Computed values

Within r2SCAN+rVV10, Ge<sub>5</sub>P<sub>12</sub>Te<sub>5</sub> [Pm, monoclinic] is found to have an E<sub>f</sub> of 0.01 eV atom⁻¹. C<sub>2</sub>GaTi<sub>3</sub> MAX phase was studied in r²SCAN, where its combined compliance S11 + S12 (0 K) equals 2.36 1/TPa, its compliance coefficient S13 (0 K) equals -0.55 1/TPa and its compliance coefficient S33 (0 K) equals 3.48 1/TPa. Within vdW-DF3-opt1, NiV<sub>5</sub> [Cmmm, orthorhombic] is found to have a N(E) within ~0.2 eV of E<sub>F</sub> of 1.135 states/eV per atom. H<sub>7</sub>LaMg<sub>2</sub> (001) [P4<sub>1</sub>2<sub>1</sub>2, tetragonal] was studied in r²SCAN, where its surface formation energy equals 0.70 J m⁻². Within BEEF-vdW, Cd<sub>4</sub>Se<sub>4</sub>SnTe [R3m, rhombohedral] ((0001) in-plane biaxial strain of +1.6%) is found to have a N(E) within ~0.2 eV of E<sub>F</sub> of 0.139 states/eV per atom. IrO<sub>6</sub>Sr<sub>3</sub> [P1, triclinic] was studied in r²SCAN, where its conduction-band effective mass at 21° from [1−1−1] equals 35 m_e. SrCa2Te3 [C2/m] (C2/m order) was studied in r²SCAN, where its theoretical band gap equals 2.02 eV. Within r2SCAN and r2SCAN+rVV10, MgSb<sub>4</sub>Se<sub>7</sub> [P-3m1, trigonal] is found to have a highest polar longitudinal optical phonon frequency of 280 cm⁻¹. Within r²SCAN, BiC<sub>2</sub>Nb<sub>4</sub>Sn [P-6m2, hexagonal] is found to have a DOS(E<sub>F</sub>) of 0.47 per eV per atom. Within r²SCAN, AgSe<sub>2</sub>Tl [P-31m, trigonal] is found to have an E<sub>f</sub> of 0.04 eV atom⁻¹. Within r²SCAN, Au<sub>2</sub>Ga<sub>5</sub>Ti<sub>4</sub> [P2/m, monoclinic] is found to have a V/N of 16.2 Å3/atom. Ba<sub>2</sub>HoO<sub>6</sub>Ta [I4/m, tetragonal] was studied in r²SCAN (remark: without LO-TO splitting), where its highest phonon wavenumber at q = 0 (without LO–TO splitting) equals 821 cm⁻¹. Within r2SCAN+rVV10, As<sub>2</sub>BaPd<sub>2</sub>Sr [P-3m1, trigonal] is found to have a shear modulus μ of 30.6 GPa, a Young's modulus of 80.2 GPa, a lateral contraction ratio ν of 0.31, a density of 6.62 g cm⁻³, a bulk modulus of 67.9 GPa and a universal anisotropy of 0.35. La<sub>5</sub>MgSn<sub>3</sub> [P6<sub>3</sub>/mcm, hexagonal] was studied in r²SCAN, where its Sn local moment equals -0.07 μ_B. NiRhSc<sub>2</sub> [P4/mmm, tetragonal] was studied in r²SCAN, where its wavelength of the dip in reflectivity equals 500 nm and its reflectance at the dip equals 28 %. Within r²SCAN, As<sub>2</sub>CuGd [P4/nmm, tetragonal] is found to have a magnetization M of 0.00 μB per atom. Ni3Ga2Al [P-3m1] was studied in r²SCAN, where its number of electrons in occupied 3d states per Ni atom equals 8.9, its occupied Ni 3d band centre relative to E<sub>F</sub> equals -2.26 eV, its number of electrons in occupied 4s states per Ga atom equals 1.1, its occupied Ga 4s band centre relative to E<sub>F</sub> equals -7.95 eV, its number of electrons in occupied 4p states per Ga atom equals 2.5 and its occupied Ga 4p band centre relative to E<sub>F</sub> equals -4.71 eV. Within r2SCAN+rVV10, Ba2MnGaTe5 [Cmc21] is found to have a saturation magnetic polarisation J<sub>s</sub> of 0.15 T and a spin polarisation P(E<sub>F</sub>) of 93 %. Fe<sub>2</sub>TaTi [P4/mmm, tetragonal] was studied in r²SCAN, where its bare Drude plasma energy equals 4.84 eV, its lowest volume plasmon energy E<sub>p</sub> equals 16.85 eV, its solar-weighted absorptance of an optically thick sample equals 44 %, its visible light transmittance of a 10 nm film equals 19 %, its spectral width of the hyperbolic regime equals 0.00 eV and its mean imaginary part of the interband dielectric function from 800 to 2500 nm equals 21. Ag<sub>2</sub>I<sub>4</sub>Zn [Pmn2<sub>1</sub>, orthorhombic] was studied in r2SCAN+rVV10 and r2SCAN (remark: signs depend on the cell's orientation), where its piezoelectric modulus d<sub>15</sub> equals 19.3 pC/N, its piezoelectric modulus d<sub>24</sub> equals 20.6 pC/N, its piezoelectric modulus d<sub>31</sub> equals 10.7 pC/N, its piezoelectric modulus d<sub>32</sub> equals 2.6 pC/N and its piezoelectric modulus d<sub>33</sub> equals -8.9 pC/N. Within r²SCAN, AgIn<sub>7</sub>La<sub>2</sub> [P4mm, tetragonal] is found to have an absorption cross section per unit volume of a small sphere in water from 400 to 700 nm of 12 μm²/μm³ and an absorption cross section per unit volume of a small sphere in water from 700 to 1350 nm of 4.0 μm²/μm³. Within MACE-MPA-0 (machine-learned potential), AuBiPb [P3m1, trigonal] is found to have an E<sub>f</sub> of -0.05 eV atom⁻¹. Mn2Fe2Co [R3m] was studied in r²SCAN, where its K<sub>0</sub> equals 309 GPa. trigonal F<sub>6</sub>Li<sub>2</sub>Zr was studied in r2SCAN0, where its theoretical band gap equals 10.45 eV.